DFT results

DFT (r2SCAN) gives tetragonal Ca₂Pt₃InGe₄ in P-4m2 an electrons per atom (filled shells, Pt 5d) of 9.1, a band centre from the Fermi level (filled shells, Pt 5d) of -3.79 eV, an electrons per atom (filled shells, In 5s) of 1.0, a band centre from the Fermi level (filled shells, In 5s) of -6.72 eV, an electrons per atom (filled shells, In 5p) of 2.2 and a band centre from the Fermi level (filled shells, In 5p) of -4.50 eV.
DFT (r2SCAN) gives rhombohedral Ag₂Zr₃OF₁₂ in R-3m a mean Bader basin volume (Ag) of 19.5 Å³, a mean Bader basin volume (Zr) of 9.3 Å³, a mean Bader basin volume (O) of 12.7 Å³ and a mean Bader basin volume (F) of 12.4 Å³.
DFT (r2SCAN) predicts that AgBiF4 in P4/mmm has a lattice constant a of 3.960 Å, a lattice constant c of 5.806 Å, a density of 7.166 g/cm³, a mean distance to the nearest neighbour of 2.405 Å and a mean distance from Bi to its 8 nearest neighbours of 2.379 Å.
r²SCAN+rVV10 gives monoclinic Sr₂AlSiP in P2₁/m a field gradient Vzz (P) of -3.68 ×10²¹ V/m² and a field gradient's asymmetry (P) of 0.41.
DFT (r2SCAN) gives rhombohedral CdPb₃S₃Se in R3m (cell parameters taken from MgPb₃S₃Se) a computed band gap of 0.71 eV.
DFT (r2SCAN) predicts that Ho3Ni6Ga2 in Im-3m has a permittivity at 633 nm (ε1) of -15 and a permittivity at 633 nm (ε2) of 28.
DFT (r2SCAN) predicts that orthorhombic RhNiAgIn₃ in Amm2 (biaxially strained by -1% in the (001) plane) (remark: doubtful) has an energy relative to the unstrained cell of 2.177 meV/atom.
r²SCAN+rVV10 predicts that triclinic Ba₂YAlSe₅ in P-1 has a shear modulus of 22.3 GPa, a Young's modulus of 56.0 GPa, a Poisson ratio of 0.25, a density of 4.97 g/cm³, a hydrostatic bulk modulus of 37.8 GPa and a universal anisotropy index of 0.32.
r²SCAN+rVV10 gives rhombohedral Y₈SiTe₃S₃ in R-3m a volume of 26.1 Å³/atom.
hybrid DFT (HSE06) predicts that orthorhombic Ba(OCN)I in Pnma has a computed least direct gap of 5.66 eV, a computed band gap with spin-orbit coupling of 5.34 eV and a computed least direct gap with spin-orbit coupling of 5.34 eV.
r²SCAN+U predicts that monoclinic AlMoO₃ in P2₁/m (calculated at 300 K) has a lattice thermal conductivity (a) of 27 W/(m K), a lattice thermal conductivity (b) of 44 W/(m K) and a lattice thermal conductivity (c) of 17 W/(m K).
r²SCAN + spin-orbit coupling predicts that tetragonal Sr₂YCoO₆ in I4/mmm has a magnetic anisotropy constant of -1.27 MJ/m³ and a magnetic anisotropy energy of -1.0 meV per magnetic atom.
SOGGA predicts that γ-CuMoO4 in P-1 has a largest spin moment on one atom of 0.561 μB.
rVV10 gives monoclinic As₃PTe₆ in Cm a bulk modulus of 29 GPa.
r²SCAN+rVV10 with HSE06 band edges predicts that a substitutional In impurity at the Sn site in monoclinic Zr₃Sn₂Se₈ in C2/m (remark: further charges may be stable) has a transition level above valence band (+1/-1) of 0.43 eV and a transition level below conduction band (+1/-1) of 0.47 eV.
HSE06 + spin-orbit coupling gives free carriers (electrons) in tetragonal Hg₄Te₂SeS in I-42m a Seebeck coefficient at 600 K (doping 1e+18 per cm³) of -64 μV/K and a Seebeck coefficient at 600 K (doping 1e+19 per cm³) of -91 μV/K.